Calculated properties

Calculations on Al₂WMo (No. 225) with optB86b-vdW yield a volume of the conventional unit cell of 241.9 Å³ and a number of formula units Z of 4. With r2SCAN+U, we obtain for CrO(SO4) (Pnma) a volume of the conventional unit cell (28 atoms) of 313.0 Å³ and a volume per atom of 11.18 Å³. With DFT-PBEsol, we obtain for Ca₂Zr₂Ni₃O₈ (No. 139) a volume of the conventional unit cell (30 atoms) of 358.5 Å³ and a volume per atom of 11.95 Å³. Calculations on TiNiCu2 (F-43m) with DFT-r2SCAN yield a volume of the conventional unit cell (Z = 4) of 196.3 Å³ and a volume per atom of 12.27 Å³.